Simulation summary

a-Ge–Sb–Se (33 at.% Ge, 20 at.% Sb and 47 at.% Se) by r2SCAN+rVV10 (remark: a learned potential made the glass) → volumetric mass density 5.067 g/cm³, Young's modulus E 26.788 GPa, mean coordination 2.920, bond length (mean) 2.568 angstrom, formation energy E_f -0.099 eV atom⁻¹
ZnRh2Se4 (Fd-3m), Zn antisite on the Se site, in the growth that favours it most by r2SCAN with HSE06 band edges (remark: further charges may be stable) → formation energy E_f of the defect with charge +1 for a Fermi level at the top of the valence band 1.52 eV, formation energy E_f of the defect with charge 0 for a Fermi level at the top of the valence band 2.81 eV